N5Sc3Y2 (C2/m, #12)
functional: PET-MAD-S 1.6 (machine-learned potential)
unit cell volume: 253.7 Å³
number of formula units Z: 2

RbHgF3 (Pm-3m)
functional: CHGNet 0.3.0 (machine-learned potential)
unit cell volume (Z = 1): 98.57 Å³

HfK2O3 (Pnma, #62)
functional: r²SCAN
unit cell volume (24 atoms): 422.2 Å³

Cd2Co2N (Cmmm, #65)
functional: PBE
remark: not the ground state
unit cell volume: 139.9 Å³
number of atoms in the cell: 10

α-CTa2 (P-3m1, #164)
functional: SevenNet-0 (machine-learned potential)
unit cell volume: 42.08 Å³
number of atoms in the cell: 3
volume per atom: 14.03 Å³

body-centered tetragonal In
functional: PBE
unit cell volume (2 atoms): 55.02 Å³

BaP8 (P-1, #2)
functional: r2SCAN+rVV10
unit cell volume: 396.9 Å³
number of formula units Z: 2

Al4Co3Zn (P4/mmm, #123)
functional: r²SCAN
unit cell volume: 97.84 Å³
number of atoms in the cell: 8

Co3In2 (R-3m, #166)
functional: PET-OMat-S (machine-learned potential)
unit cell volume (hexagonal axes, Z = 6): 463.5 Å³

Br6IrLiRb2 (P-3m1, #164)
functional: HSEsol
unit cell volume: 296.5 Å³
number of atoms in the cell: 10
volume per atom: 29.65 Å³

W5Ir (Cmmm)
functional: PBEsol
unit cell volume (Z = 2): 185.8 Å³
volume per atom: 15.48 Å³

Bi2CaHg2Na2 (R-3m, #166)
functional: PBEsol
unit cell volume (hexagonal axes): 615.1 Å³
number of formula units Z: 3

Al4F15Rh (R-3c, #167)
functional: r²SCAN
unit cell volume (hexagonal axes): 1300 Å³
number of formula units Z: 6
volume per atom: 10.83 Å³

Sc2S3 (Pnma)
functional: r²SCAN
unit cell volume: 367.4 Å³
number of atoms in the cell: 20

AlCu2NiS4 (I-4, #82)
functional: r²SCAN
unit cell volume (Z = 2): 284.8 Å³
volume per atom: 17.80 Å³

MgNY3 (Pm-3m, #221)
functional: r²SCAN
unit cell volume: 116.2 Å³
number of atoms in the cell: 5
volume per atom: 23.25 Å³